Computed values

[Hartree-Fock] tetragonal ordered InAs₀.₂₅P₀.₂₅Sb₀.₅ (#82): conventional cell volume = 511.2 Å³, number of atoms in the cell = 16
[HSE] orthorhombic SrRuO₃ (#74): cell volume V = 239.1 Å³, number of formula units Z = 4
[r2SCAN+D3(BJ)] C4H10N4O2 (P21/c): volume of the unit cell = 312.4 Å³, number of atoms in the cell = 40
[r²SCAN] EuNiIn4 (Cmcm): unit cell volume = 544.8 Å³, number of formula units Z = 4
[r²SCAN] orthorhombic Cr₅Si (#65): cell volume (Z = 2) = 147.5 Å³, volume per atom = 12.29 Å³
[MACE-MPA-0 (machine-learned potential)] tetragonal LiCo₄PBi₂ (#123): unit cell volume (8 atoms) = 155.9 Å³
[HSE] Rb2Li2Zn2Te3S (C2): cell volume = 569.8 Å³, number of formula units Z = 2
[r²SCAN] orthorhombic BaMg₅Ga₃ (#63): cell volume V (Z = 4) = 877.0 Å³
[GGA-PBE] rhombohedral Pb₆SnS₇ (#148): cell volume (hexagonal axes) = 1129 Å³, number of formula units Z = 3
[r²SCAN] LiZn2AlSe4 (I-4): conventional cell volume (16 atoms) = 363.8 Å³
[sX-LDA] Ge2P2Te5 (P-3m1): unit-cell volume (Z = 1) = 226.0 Å³
[PBE+D3(BJ)] trigonal ordered Ga₀.₅Al₀.₅Sb (#156): conventional cell volume (4 atoms) = 116.8 Å³, volume per atom = 29.20 Å³